DFT results

Zr4AuIn3 (P4/mmm) by DFT (r2SCAN) => E_f -0.47 eV per atom